{"formula": "tetragonal Sr5Si2As", "sg": "I4/mcm, #140", "xc": "r²SCAN", "number of electrons outside the atoms per formula unit": 0.34}
{"formula": "monoclinic Ag3PbCl8", "sg": "Cm, #8", "xc": "r2SCAN+rVV10", "EFG V_zz (Pb) [×10²¹ V/m²]": 13.6, "η of the EFG at Pb": 0.65}
{"formula": "hexagonal GeSb2Te4", "sg": "R-3m", "case": "(10-14) surface, ending in half a plane of Ge over Te, from the bulk band edges", "xc": "r2SCAN+rVV10", "surface electron affinity χ [eV]": 4.2}
{"formula": "tetragonal PdGeSi", "sg": "I4mm, #107", "xc": "PBEsol", "D(E) averaged from about 0.2 eV below to about 0.2 eV above E_F [states/eV per atom]": 0.467, "⟨v_F⟩ [10⁵ m/s]": 8.255}
{"formula": "tetragonal Cu2GeSiAs4", "sg": "I-4, #82", "xc": "r²SCAN", "stiffness coefficient c16 [GPa]": 1.0}
{"formula": "orthorhombic LaCu3Al2", "sg": "Cmcm, #63", "xc": "r²SCAN", "real part of the dielectric function at 633 nm": 1.1, "imaginary relative permittivity (2nk) at 633 nm": 20}
{"formula": "monoclinic Ti2TeSe6", "sg": "C2/m, #12", "case": "p-type transport", "xc": "HSE06+SOC", "thermoelectric power at 300 K and a carrier density of 1e+18 cm⁻³ [μV K⁻¹]": 429, "thermoelectric power at 300 K and a carrier density of 1e+19 cm⁻³ [μV K⁻¹]": 237, "thermoelectric power at 300 K and a carrier density of 1e+20 cm⁻³ [μV K⁻¹]": 84, "thermoelectric power at 300 K and a carrier density of 1e+21 cm⁻³ [μV K⁻¹]": 31}
{"formula": "tetragonal TiTa2Mo", "sg": "P4/mmm, #123", "xc": "r²SCAN", "3d-projected local density of states at the Fermi level per eV per titanium atom": 1.37, "5d-projected local density of states at the Fermi level per eV per tantalum atom": 0.86, "4d-projected local density of states at the Fermi level per eV per molybdenum atom": 0.73}
{"formula": "Mg2RhP", "sg": "Amm2", "xc": "r²SCAN", "stiffness coefficient c44 [GPa]": 24.1, "stiffness coefficient c55 [GPa]": 31.1, "stiffness coefficient c66 [GPa]": 43.7}
{"formula": "CaCuMg30O32", "sg": "P4/mmm", "xc": "r²SCAN", "hull distance [meV per atom]": 23, "cohesive energy E_c [eV per atom]": 5.21, "mass density [g/cm³]": 3.69}
{"formula": "orthorhombic WIr2Co", "sg": "Ama2, #40", "xc": "HSE12s", "remark": "doubtful", "V/N [Å³/atom]": 14}
{"formula": "trigonal FrNaAg2Po2", "sg": "P-3m1, #164", "xc": "r2SCAN+rVV10", "occupation n_4d per Ag atom": 9.9, "DOS-weighted average of E − E_VBM over occupied Ag 4d states [eV]": -4.23, "occupation n_6p per Po atom": 5.0, "DOS-weighted average of E − E_VBM over occupied Po 6p states [eV]": -2.16}